crystal, space group, functional, volume of the conventional unit cell (12 atoms) [Å³]
O₄TiV, "Pc, No. 7", PET-OMat-S (machine-learned potential), 126.6